DFT results

Al3BC (space group P63/mmc), electrons as charge carriers / r2SCAN+SOC (remark: The undoped crystal's own electrons and holes change the coefficient by 10 μV/K or more up to 10¹⁹ per cm³ at 900 K, and the second set's often at heavier doping and lower temperature too. Those values hang on the gap, and on giving electrons and holes the same relaxation time. r2SCAN usually makes a gap too narrow. HSE06 gives these bands a gap of 0.99 eV) / thermopower at 600 K for a doping level of 1e+18 cm⁻³: -531 uV/K / thermopower at 600 K for a doping level of 1e+19 cm⁻³: -340 uV/K / thermopower at 600 K for a doping level of 1e+20 cm⁻³: -160 uV/K / thermopower at 600 K for a doping level of 1e+21 cm⁻³: -60 uV/K
VZrSi (space group P4/nmm) / r2SCAN meta-GGA / Zr root mean square displacement (1D RMSD) at 0 K: 0.033 Å / V root mean square displacement (1D RMSD) at 0 K: 0.039 Å / Si root mean square displacement (1D RMSD) at 0 K: 0.045 Å
Pt2Mg4Y (space group P42/mnm) / r2SCAN meta-GGA / imaginary dielectric function ε2 (interband only) at 0.5 eV: 82 / imaginary dielectric function ε2 (interband only) at 0.75 eV: 49 / imaginary dielectric function ε2 (interband only) at 1 eV: 30 / imaginary dielectric function ε2 (interband only) at 1.25 eV: 25 / imaginary dielectric function ε2 (interband only) at 1.5 eV: 23 / imaginary dielectric function ε2 (interband only) at 2 eV: 17
Pd4Se (space group P-421c), 300 K / r2SCAN meta-GGA / cutoff frequency for 50% of the phonon heat transport in 100 nm grains: 48 cm-1 / cutoff frequency for 90% of the phonon heat transport in 100 nm grains: 121 cm-1
AgBr(100) (Fm-3m) grown on BaHfN2(001) (P4/nmm) / r2SCAN+rVV10 / ideal work of separation: 1.20 J/m^2 / shortest nearest-neighbor distance across the interface: 2.26 Å / interfacial dipole energy: 4.13 eV
potassium dithionate (space group P321) / r2SCAN meta-GGA / ΔE_hull: 27 meV per atom / cohesive energy per atom: 4.24 eV per atom / mass density: 2.28 g/cm^3; vs expt.: density 2.278 g/cm³ (hexagonal)
RuMg7Y3 (space group P63/mmc) / r2SCAN meta-GGA / percent change in lattice parameter a per 1% change in volume: 0.35 / percentage lattice strain Δc/c at 1% volume dilatation: 0.30
vanadia (space group C2/m) / r2SCAN+rVV10 / net spin moment: 0.00 μ_B/atom
ordered CaZr0.5Ti0.5GeO5 (space group P-1), electrons as charge carriers / HSE06+SOC / maximum PF/τ at 300 K: 6.8 ×10¹⁰ W/(m K² s) / maximum PF/τ at 600 K: 9.6 ×10¹⁰ W/(m K² s) / maximum PF/τ at 900 K: 11 ×10¹⁰ W/(m K² s)
orthorhombic perovskite terbium scandate / optB88-vdW / formation energy: -3.86 eV per atom
Ti6PdN (space group P-1) / r2SCAN meta-GGA / stiffness coefficient c24: -14.9 GPa / stiffness coefficient c25: 11.1 GPa / stiffness coefficient c26: -10.9 GPa / stiffness coefficient c34: 1.8 GPa / stiffness coefficient c35: -2.1 GPa / stiffness coefficient c36: 14.9 GPa
NiTaGe (space group Pnma), Ni 2p level, reference: NiAl, in space group 221 / r2SCAN meta-GGA / core-level binding energy referenced to the Fermi level: 852.79 eV / core-level ΔEb: -0.01 eV / ΔBE (initial-state contribution): 0.11 eV / final-state part of the XPS binding energy shift: -0.12 eV
MnCo (space group P-3m1) / HSE06 hybrid DFT (remark: doubtful) / formation energy: -0.16 eV per atom
EuSO4 (space group Pnma) / r2SCAN meta-GGA / electron mass parallel to the b-axis: 0.48 m₀ / me*[100]: 0.51 m₀ / me*[001]: 0.55 m₀
AlPt6Rh (space group P4/mmm) / r2SCAN meta-GGA / formation energy: -0.34 eV per atom
Al5Ag (space group Pmmm) / HSEsol / calculated bandgap: 0.00 eV